Crystal	Space group	System	Theory	Result
Ti$_{2}$Mn$_{2}$KO$_{7}$	Imm2	-	r²SCAN+U	ΔH$_{f}$ -2.64 eV atom⁻¹
Ba2Pd4BiSb3	P-4m2	-	r²SCAN+rVV10	average atomic basin volume of barium from Bader analysis 25.9 Å^3; average atomic basin volume of palladium from Bader analysis 22.2 Å^3; average atomic basin volume of bismuth from Bader analysis 26.3 Å^3; average atomic basin volume of antimony from Bader analysis 26.3 Å^3
MnFeB$_{2}$O$_{6}$	P$\bar{1}$	(011) slab, terminated by 2 O over MnFeB$_{2}$O$_{2}$	r²SCAN+U	directionally averaged tensile surface stress 1.4 N/m
Mn$_{4}$ScSi$_{2}$	P4$_{2}$/mnm	-	DFT (r2SCAN)	volume 14.6 Å^3/atom
LaSe$_{2}$ (lanthanum diselenide)	P2$_{1}$/c	-	r²SCAN+rVV10	5d orbital population per La atom (occupied states) 1.8; 4f orbital population per La atom (occupied states) 0.2; occupied La 4f band center relative to the valence band maximum -1.93 eV; 4p orbital population per Se atom (occupied states) 4.4; occupied Se 4p band center relative to the valence band maximum -2.76 eV
RuGa3	P42/mnm	Al on Ga's site, site 8j at 0.35 0.35 0.27, in the growth that favours it most	r²SCAN with HSE06 band edges	defect formation energy of the 0 charge state for E$_{F}$ at the valence band edge 0.16 eV; defect formation energy of the -2 charge state for E$_{F}$ at the valence band edge 2.26 eV
Sn4SSe7	P3m1	on the lattice of Pt4SSe7	optB88-vdW	density of states within about 0.4 eV of the Fermi energy 0.150 states/eV per atom
AlGa$_{7}$Li$_{5}$NaSb$_{2}$Te$_{12}$	P1	-	DFT (r2SCAN)	ΔH$_{f}$ -0.66 eV atom⁻¹
P-3m1 Rb2PtC2(10-10) on F-43m CdS(110)	-	-	r²SCAN+rVV10 with HSE06 band edges	valence-band edge of Rb$_{2}$PtC$_{2}$ above that of CdS 2.45 eV; conduction-band edge of Rb$_{2}$PtC$_{2}$ above that of CdS 1.83 eV
Nb$_{2}$LaBa$_{3}$O$_{9}$	P$\bar{3}$m1	-	DFT (r2SCAN)	Nb quadrupolar coupling magnitude 5.52 MHz; highest zero-field quadrupole resonance frequency of the Nb nuclei 0.920 MHz
C$_{14}$H$_{14}$N$_{2}$O$_{3}$	P$\bar{1}$	-	hybrid DFT (HSE06)	calculated E$_{g}$ 3.21 eV
Ag$_{3}$PS$_{4}$ (silver thiophosphate)	Pmn2$_{1}$	-	hybrid DFT (HSE06)	minimum optical phonon frequency ω$_{min}$ at the Γ point (imaginary modes negative) 30.44 cm⁻¹